Ho3Pd8Sb4 (Fm-3m) / r²SCAN (remark: 4f moments left out) / total magnetic moment 0.00 μB per formula unit
KMnCl4 (R-3) / r²SCAN+U / total spin moment 4.00 μB/formula unit
UTaO5 (Pma2) / r²SCAN / net magnetic moment 0.00 μB/formula unit
triuranium silicide (I4/mcm) / vdW-DF-cx / magnetic moment 0.00 μB/formula unit
LiTlS2 (I-42d) / r²SCAN+rVV10 / total spin moment per formula unit 0.00 μB
V3CdN (Pm-3m) / GGA-PBE (remark: doubtful; another spin order may be lower) / magnetic moment 1.32 μB/formula unit
Pb7ZrSn8Te16 (C2/m) / r²SCAN+rVV10 (remark: the magnetic order is undecided) / total magnetic moment 0.00 μB per formula unit
BaPb2TeO6 (Cm) / r²SCANh / total magnetic moment 0.00 μB per formula unit
TmYBi2 (I41/amd) / r²SCAN (remark: 4f moments left out) / magnetic moment per formula unit 0.00 μB
HfSeS (R3m) / GGA-PBE / total spin moment 0.00 μB per formula unit
Al4V2O9 (P-3c1) / r²SCAN+U / total magnetic moment per formula unit 0.00 μB
LiZn3 (P6/mmm) / r²SCAN / magnetic moment per formula unit 0.00 μB
sodium antimony disulfide (Fdd2) / r²SCAN+rVV10 / total magnetic moment per formula unit 0.00 μB
Sr3LaAgMn2O9 (I4mm) / r²SCAN+U / magnetic moment 0.00 μB per formula unit
lutetium oxybromide (P4/nmm) / r²SCAN+rVV10 / total magnetization 0.00 μB per formula unit
Mn(AsF6)F2 (Imm2) / r²SCAN+U+rVV10 / total spin moment 0.00 μB/formula unit